DFT results

compound	symmetry	functional	result	measured
rhombohedral chromium manganese cobalt germanide CrMn$_4$Co$_{10}$Ge$_5$	R$\bar{3}$m	r2SCAN	number of electrons in occupied 4s states per Ge atom 1.4; Ge 4s-band center vs. E$_F$ (occupied states) -10.06 eV; number of electrons in occupied 4p states per Ge atom 3.2; Ge 4p-band center vs. E$_F$ (occupied states) -4.64 eV	-
Sr2LaAl2Sb4	C2/m	r2SCAN+rVV10	Al–Sb nearest-neighbor distance 2.69 Å; La–Sb nearest-neighbor distance 3.22 Å; Sr–Sb nearest-neighbor distance 3.41 Å	-
altaite (PbTe)	-	HSEsol	cell parameter a 6.441 Å	a = 6.44 Å (NaCl type (B1))
rhombohedral intermetallic CaPd$_4$In$_2$Ga	R$\bar{3}$m	r2SCAN	elastic stiffness C11 173 GPa; elastic stiffness C12 93.7 GPa; elastic stiffness C13 60.4 GPa; elastic stiffness C33 47.8 GPa; elastic stiffness C44 19.4 GPa; elastic stiffness C14 -3.7 GPa	-